{"formula": "GaAlTe5", "sg": "Cm", "xc": "r2SCAN+rVV10", "unit cell volume (Z = 2) [Å³]": 451.8}
{"formula": "orthorhombic CdZn3Se4", "sg": "Amm2, #38", "xc": "Stillinger-Weber (force field)", "unit cell volume (16 atoms) [Å³]": 422.2}
{"formula": "trigonal SnSiGe2", "sg": "P3m1, #156", "xc": "PBEsol", "unit cell volume (8 atoms) [Å³]": 198.4}
{"formula": "cubic InMgH3", "sg": "Pm-3m, #221", "xc": "MACE-MPA-0 (machine-learned potential)", "unit cell volume (5 atoms) [Å³]": 61.87}
{"formula": "GaSiP", "sg": "Cm", "xc": "BEEF-vdW", "unit cell volume (12 atoms) [Å³]": 249.3, "volume per atom [Å³]": 20.77}
{"formula": "tetragonal GaAlPd5Ca", "sg": "I4mm, #107", "xc": "r2SCAN", "unit cell volume (Z = 2) [Å³]": 253.3}
{"formula": "trigonal GaIn2Sb3", "sg": "P3m1, #156", "xc": "LDA", "unit cell volume (Z = 1) [Å³]": 190.7}
{"formula": "rhombohedral MoLa6O12", "sg": "R-3, #148", "xc": "HSE06", "unit cell volume (hexagonal axes, 57 atoms) [Å³]": 904.6}
{"formula": "AuBiOS", "sg": "Cmme", "xc": "PBEsol", "unit cell volume (Z = 4) [Å³]": 286.9}
{"formula": "tetragonal AlPt8", "sg": "I4/mmm, #139", "xc": "PBEsol", "unit cell volume [Å³]": 268.1, "number of atoms in the cell": 18, "volume per atom [Å³]": 14.89}
{"formula": "trigonal GaInScN3", "sg": "P3m1, #156", "xc": "PBEsol", "unit cell volume [Å³]": 66.11, "number of atoms in the cell": 6}
{"formula": "Al11O15N", "sg": "P1", "xc": "r2SCAN+rVV10", "unit cell volume [Å³]": 246.5, "number of atoms in the cell": 27, "volume per atom [Å³]": 9.130}
{"formula": "trigonal Mg7HgS6Se2", "sg": "P3m1, #156", "xc": "PET-MAD-S 1.6 (machine-learned potential)", "unit cell volume [Å³]": 384.4, "number of formula units Z": 1}
{"formula": "monoclinic Sn5Ge3C2", "sg": "Cm, #8", "xc": "PBE", "unit cell volume [Å³]": 473.2, "number of atoms in the cell": 20}
{"formula": "monoclinic Li3Si", "sg": "P2/m, #10", "xc": "PBE", "unit cell volume [Å³]": 174.2, "number of formula units Z": 3, "volume per atom [Å³]": 14.52}
{"formula": "hexagonal CrLu3Nd3SbTe", "sg": "P-6, #174", "xc": "PBEsol", "unit cell volume (Z = 1) [Å³]": 241.2}